Compound & Space group & Functional & Result \\
\hline
Fr$_{2}$Rb$_{2}$CuAg$_{3}$Te$_{4}$ & No. 8 & hybrid DFT (HSE06) & unit cell volume (24 atoms) 874.6 Å³ \\
Ge$_{2}$N$_{2}$O & No. 44 & PBE+D3 & unit cell volume 139.7 Å³; number of atoms in the cell 10; volume per atom 13.97 Å³ \\
K$_{2}$Ga$_{2}$Sb$_{2}$O$_{7}$ & No. 147 & r2SCAN+rVV10 & unit cell volume 230.0 Å³; number of atoms in the cell 13 \\
Cs2TlAsI6 & Fm-3m & r2SCAN+rVV10 & unit cell volume 1778 Å³; number of atoms in the cell 40 \\
PbS$_{2}$O$_{7}$ & No. 15 & r2SCANh & unit cell volume (40 atoms) 664.4 Å³ \\
BaCu2As2 & P4/nmm & PET-OMAD-S (machine-learned potential) & unit cell volume 192.8 Å³; number of atoms in the cell 10; volume per atom 19.28 Å³ \\
GaSnSe & P-3m1 & rev-vdW-DF2 & unit cell volume 158.9 Å³; number of atoms in the cell 6 \\
CaCdIn$_{10}$ & No. 191 & r2SCAN+rVV10 & unit cell volume 338.8 Å³; number of atoms in the cell 12 \\
V$_{7}$Ni & No. 139 & DFT (r2SCAN) & unit cell volume (16 atoms) 205.1 Å³ \\
defect chalcopyrite CdIn$_{2}$Te$_{4}$ & - & r2SCAN0 & unit cell volume (14 atoms) 502.9 Å³ \\
Pd$_{3}$Cu$_{2}$ & No. 166 & EAM (force field) & unit cell volume (hexagonal axes, 15 atoms) 207.4 Å³ \\
Cr$_{2}$Fe$_{5}$SiB$_{2}$ & No. 127 & DFT (r2SCAN) & unit cell volume (Z = 2) 198.8 Å³ \\
HfTiC$_{2}$ & No. 166 & SCAN & unit cell volume (hexagonal axes) 134.5 Å³; number of formula units Z 3 \\
W2MoSe4Te2 & Cm & rev-vdW-DF2 & unit cell volume 400.4 Å³; number of atoms in the cell 18; volume per atom 22.24 Å³ \\
Zr$_{6}$AuAg & No. 200 & EAM (force field) & unit cell volume (8 atoms) 180.5 Å³ \\
HfZrTa$_{4}$ & No. 216 & r2SCAN+rVV10+SOC & unit cell volume 474.8 Å³; number of formula units Z 4 \\
UHf$_{2}$B$_{6}$ & No. 191 & DFT (PBE) & unit cell volume (9 atoms) 93.33 Å³; volume per atom 10.37 Å³ \\
Cs4SiTe4 & P-43m & r2SCAN+rVV10 & unit cell volume (9 atoms) 413.9 Å³ \\
NiSi$_{2}$Sb & No. 147 & r2SCAN+rVV10 & unit cell volume 1492 Å³; number of atoms in the cell 80 \\
Ba$_{3}$AsN & No. 62 & r2SCAN+rVV10 & unit cell volume (Z = 4) 618.2 Å³; volume per atom 30.91 Å³ \\
MgPbO$_{2}$ & No. 38 & rev-vdW-DF2 & unit cell volume 115.3 Å³; number of atoms in the cell 8 \\
Mg$_{2}$Cd$_{2}$HgSSe$_{4}$ & No. 6 & DFT (r2SCAN) & unit cell volume 543.9 Å³; number of formula units Z 2 \\
ThO$_{2}$ & No. 129 & DFT (PBE) & unit cell volume 84.66 Å³; number of atoms in the cell 6; volume per atom 14.11 Å³ \\
W3Ru2 & R-3m & DFT (PBEsol) & unit cell volume (hexagonal axes, Z = 3) 224.8 Å³ \\
CaO2 & C2/c & DFT (r2SCAN) & unit cell volume 151.8 Å³; number of formula units Z 4; volume per atom 12.65 Å³ \\
HfAu & No. 129 & B3LYP & unit cell volume 80.68 Å³; number of formula units Z 2; volume per atom 20.17 Å³ \\
KCO2F & Pnma & PBE0 & unit cell volume (20 atoms) 331.8 Å³ \\
Tl$_{2}$Hg$_{3}$Se$_{4}$ & No. 15 & revTPSS & unit cell volume 996.8 Å³; number of atoms in the cell 36 \\
InAuPdSn & No. 216 & DFT (PBE) & unit cell volume 334.6 Å³; number of atoms in the cell 16 \\
CdMgZnS$_{3}$ & No. 6 & DFT (PBEsol) & unit cell volume 265.6 Å³; number of atoms in the cell 12; volume per atom 22.13 Å³ \\
SrPdAuGe2 & F222 & r2SCAN+SOC & unit cell volume (Z = 4) 410.7 Å³; volume per atom 20.53 Å³ \\
YCr$_{6}$P$_{4}$ & No. 187 & DFT (r2SCAN) & unit cell volume (Z = 1) 158.2 Å³; volume per atom 14.38 Å³ \\